SrIrIn₅ in P4/mmm by r2SCAN => energy above the ground-state hull 28 meV per atom, cohesion energy 3.39 eV/atom, density of states at the Fermi energy 0.30 per eV per atom, γ_band 4.90 mJ/(mol K²), density 8.28 g/cm^3, heat of formation with spin-orbit effects included -0.402 eV/atom
Fe₃Al₂B₂ in Cmmm by r2SCAN => energy above the ground-state hull 29 meV per atom, cohesion energy 5.06 eV/atom, density of states at the Fermi energy 0.34 per eV per atom, γ_band 5.60 mJ/(mol K²), density 5.77 g/cm^3
AgZnCo4Se8 in F-43m by r2SCAN => energy above the ground-state hull 17 meV per atom, cohesion energy 3.48 eV/atom, density of states at the Fermi energy 0.39 per eV per atom, γ_band 13.0 mJ/(mol K²), density 6.57 g/cm^3
Sc₂RuRh in P4/mmm by r2SCAN => energy above the ground-state hull 0.0 meV per atom, cohesion energy 5.80 eV/atom, density of states at the Fermi energy 0.49 per eV per atom, γ_band 4.60 mJ/(mol K²), density 7.45 g/cm^3
NiIrIn₂ in P4/mmm by r2SCAN => energy above the ground-state hull 97 meV per atom, cohesion energy 4.27 eV/atom, density of states at the Fermi energy 0.31 per eV per atom, γ_band 2.92 mJ/(mol K²), density 12.5 g/cm^3, heat of formation with spin-orbit effects included -0.110 eV/atom
MnPd₆Au₃ in Pbam by r2SCAN => energy above the ground-state hull 46 meV per atom, cohesion energy 3.99 eV/atom, density of states at the Fermi energy 0.54 per eV per atom, γ_band 12.8 mJ/(mol K²), density 13.57 g/cm^3, heat of formation with spin-orbit effects included -0.183 eV/atom
Ba₃LaS₄ in P2/c by r²SCAN+rVV10 => energy above the ground-state hull 30 meV per atom, cohesion energy 5.32 eV/atom, density of states at the Fermi energy 0.30 per eV per atom, γ_band 5.60 mJ/(mol K²), density 4.65 g/cm^3
Sc₁₁Ge₁₀ in I4/mmm by r2SCAN => energy above the ground-state hull 17 meV per atom, cohesion energy 4.85 eV/atom, density of states at the Fermi energy 0.51 per eV per atom, γ_band 25.0 mJ/(mol K²), density 5.02 g/cm^3
Y₅Ge₂Sb₂ in Cmce by r²SCAN+rVV10 => energy above the ground-state hull 5 meV per atom, cohesion energy 5.10 eV/atom, density of states at the Fermi energy 0.77 per eV per atom, γ_band 16.29 mJ/(mol K²), density 5.86 g/cm^3, heat of formation with spin-orbit effects included -1.168 eV/atom
La2Sc3In4 in P21/c by r2SCAN => energy above the ground-state hull 7 meV per atom, cohesion energy 3.85 eV/atom, density of states at the Fermi energy 0.59 per eV per atom, γ_band 12.51 mJ/(mol K²), density 5.83 g/cm^3
Ca₂Rh₂Cu in Immm by r2SCAN => energy above the ground-state hull 32 meV per atom, cohesion energy 4.13 eV/atom, density of states at the Fermi energy 0.49 per eV per atom, γ_band 5.75 mJ/(mol K²), density 5.86 g/cm^3
Ru₅Zn₂B₄ in Pbam by r2SCAN => energy above the ground-state hull 43 meV per atom, cohesion energy 5.64 eV/atom, density of states at the Fermi energy 0.37 per eV per atom, γ_band 9.7 mJ/(mol K²), density 9.37 g/cm^3
TaAuZn in P4/nmm by r2SCAN => energy above the ground-state hull 66 meV per atom, cohesion energy 4.41 eV/atom, density of states at the Fermi energy 0.36 per eV per atom, γ_band 2.52 mJ/(mol K²), density 15.01 g/cm^3, heat of formation with spin-orbit effects included -0.139 eV/atom
Y₃Fe₂Ir₄ in P-1 by r2SCAN => energy above the ground-state hull 5 meV per atom, cohesion energy 6.28 eV/atom, density of states at the Fermi energy 0.57 per eV per atom, γ_band 12.15 mJ/(mol K²), density 12.13 g/cm^3, heat of formation with spin-orbit effects included -0.708 eV/atom
BaAuGa₂Ge in I4mm by r2SCAN => energy above the ground-state hull 0.0 meV per atom, cohesion energy 3.59 eV/atom, density of states at the Fermi energy 0.33 per eV per atom, γ_band 3.95 mJ/(mol K²), density 8.00 g/cm^3, heat of formation with spin-orbit effects included -0.594 eV/atom
YbGa₄Ge₂ in I4cm by r2SCAN => energy above the ground-state hull 91 meV per atom, cohesion energy 3.24 eV/atom, density of states at the Fermi energy 0.39 per eV per atom, γ_band 6.51 mJ/(mol K²), density 7.18 g/cm^3, heat of formation with spin-orbit effects included -0.218 eV/atom
Y₂TiIr₄Ge₃ in P-4m2 by r2SCAN => energy above the ground-state hull 35 meV per atom, cohesion energy 6.22 eV/atom, density of states at the Fermi energy 0.51 per eV per atom, γ_band 12.0 mJ/(mol K²), density 11.28 g/cm^3, heat of formation with spin-orbit effects included -0.900 eV/atom
Ta₂Rh₃Pt₄ in C2/m by r2SCAN => energy above the ground-state hull 71 meV per atom, cohesion energy 6.71 eV/atom, density of states at the Fermi energy 1.03 per eV per atom, γ_band 21.87 mJ/(mol K²), density 17.75 g/cm^3, heat of formation with spin-orbit effects included -0.604 eV/atom
SrPdP in P63/mmc by r2SCAN => energy above the ground-state hull 0.0 meV per atom, cohesion energy 4.21 eV/atom, density of states at the Fermi energy 0.46 per eV per atom, γ_band 3.24 mJ/(mol K²), density 5.65 g/cm^3
GdRh₅Si₃ in P6₃/m by r2SCAN => energy above the ground-state hull 0.0 meV per atom, cohesion energy 6.04 eV/atom, density of states at the Fermi energy 0.37 per eV per atom, γ_band 7.92 mJ/(mol K²), density 9.33 g/cm^3
Tl₃RuO₇ in Pbam by r2SCAN => energy above the ground-state hull 0.0 meV per atom, cohesion energy 3.84 eV/atom, density of states at the Fermi energy 0.07 per eV per atom, γ_band 1.9 mJ/(mol K²), density 9.47 g/cm^3, heat of formation with spin-orbit effects included -0.859 eV/atom
SrPdGa₂ in R-3m by r2SCAN => energy above the ground-state hull 83 meV per atom, cohesion energy 3.52 eV/atom, density of states at the Fermi energy 0.54 per eV per atom, γ_band 5.12 mJ/(mol K²), density 6.13 g/cm^3
CoInGa₂ in Cmcm by r2SCAN => energy above the ground-state hull 97 meV per atom, cohesion energy 3.26 eV/atom, density of states at the Fermi energy 0.37 per eV per atom, γ_band 3.44 mJ/(mol K²), density 8.14 g/cm^3
Ba₂AgAu₃Bi₄ in P-4m2 by r²SCAN+rVV10 => energy above the ground-state hull 24 meV per atom, cohesion energy 3.47 eV/atom, density of states at the Fermi energy 0.36 per eV per atom, γ_band 8.5 mJ/(mol K²), density 10.51 g/cm^3, heat of formation with spin-orbit effects included -0.519 eV/atom